First-principles data

TiSb2 (I4/mcm, No. 140); DFT-PBEsol; product of λ and the phonons' mean square energy 40 meV²; logarithmic mean energy of the phonons that couple 15.6 meV